Computed values

MnWO₄ (space group P2/c) by r²SCAN+U -> lowest optic-mode frequency ω_opt,min 90 1/cm